Calculated properties

* Ta2Ni3Ga in No. 194: r2SCAN meta-GGA optical reflectivity R at 450 nm 58 %, optical reflectivity R at 550 nm 57 %, optical reflectivity R at 633 nm 55 %, optical reflectivity R at 650 nm 55 %
* hexagonal ZnTe in No. 186, holes: r2SCAN + SOC Seebeck coefficient α for a doping density of 1e+18/cm³ at 300 K 399 μV K⁻¹, Seebeck coefficient α for a doping density of 1e+19/cm³ at 300 K 221 μV K⁻¹, Seebeck coefficient α for a doping density of 1e+20/cm³ at 300 K 103 μV K⁻¹, Seebeck coefficient α for a doping density of 1e+21/cm³ at 300 K 26 μV K⁻¹
* MgAg4Sb in No. 12: r2SCAN meta-GGA width of the hyperbolic region 0.00 eV, mean imaginary part of the interband dielectric function from 800 to 2500 nm 50
* Ba3NiO4 in No. 148: r2SCAN+U S11 + S12 at 0 K 6.68 1/TPa, s13(0 K) -3.26 1/TPa, s33(0 K) 13.2 1/TPa
* Y2CoNi4Si3 in No. 115, at 2 GPa: r2SCAN meta-GGA magnetic moment 0.24 Bohr magnetons per atom
* Nd(IO3)3 in No. 14: r2SCAN meta-GGA nearest-neighbour I–O distance 1.81 angstrom, nearest-neighbour Nd–O distance 2.41 angstrom
* BaCu3Zn2 in No. 191: r2SCAN meta-GGA ⟨q_Bader⟩(Ba) 1.15 e, ⟨q_Bader⟩(Cu) -0.33 e, ⟨q_Bader⟩(Zn) -0.08 e
* FeNiRhIr in No. 25: r2SCAN meta-GGA log-log slope of magnetic moment versus volume 0.95, bulk modulus 242 GPa
* Ba3AlO in No. 221: r2SCAN+rVV10 interband contribution to ε_2 at 3 eV 4.8, interband contribution to ε_2 at 5 eV 2.6
* Al2Ga2AsSb3 in No. 25: r2SCAN meta-GGA hole conductivity effective mass (directional harmonic mean) 0.143 mₑ, highest phonon frequency at q = 0 for the cell used in the calculation 338.4 cm⁻¹, E_mix (ref. Ga4AsSb3 and Al4AsSb3, both Pmm2) 4.528 meV/atom
* EuHgSnS4 in Ama2: r2SCAN+rVV10 band center ε_5s − E_VBM of occupied Sn states -9.87 eV, 5p-projected electron count per Sn site in the occupied bands 2.0, 3p-projected electron count per S site in the occupied bands 4.7, band center ε_3p − E_VBM of occupied S states -3.92 eV
* Sr2Pd3P3 in No. 71: r2SCAN meta-GGA ρλ along the worst axis 67.5 ×10⁻¹⁶ Ω m²